Calculated properties

| Compound | Symmetry | System | Functional | Remark | Theoretical surface band gap [eV] |
|---|---|---|---|---|---|
| monoclinic glycine silver nitrate | P2₁/c, no. 14 | (010) surface, terminated by 2 O over H | r2SCAN+rVV10 | - | 2.86 |
| ErSF | P4/nmm | (001) surface, ending in S over Er | r2SCAN | 4f levels left out | 1.75 |
| perovskite lanthanum yttriate | - | (010) surface, terminated by a half layer of LaO over O | r2SCAN | - | 3.21 |
| 33R-carborundum | - | (112̄0) surface, terminated by SiC over SiC | r2SCAN | - | 1.12 |
| trigonal barium nickel tantalate | P3̄m1, no. 164 | (011̄2) surface, terminated by a half layer of O over Ba | r2SCAN+U | - | 3.42 |
| monoclinic KPrS₄Si | P2₁, no. 4 | (001) surface, terminated by K over S | r2SCAN+rVV10 | 4f levels left out | 2.94 |
| cubic lanthanum chromium oxide | Pm3̄m, no. 221 | (211) surface, terminated by a half layer of O over LaCrO | r2SCAN+U | - | 1.78 |
| Zn5Te4S | Imm2 | (100) surface, ending in Zn5Te4S over Zn5Te4S | r2SCAN+rVV10 | - | 1.47 |
| monoclinic InSSb | Cm, no. 8 | (010) surface, terminated by InSSb over InSSb | r2SCAN+rVV10 | - | 0.74 |
| triclinic C₅H₉CdClN₂S₃ | P1̄, no. 2 | (1̄11) surface, terminated by 3 H over H | r2SCAN+rVV10 | - | 4.16 |
| rhombohedral C₂CaNiO₆ | R3̄, no. 148 | (0001) surface, terminated by a half layer of Ni over CO₃ | r2SCAN+U | - | 2.39 |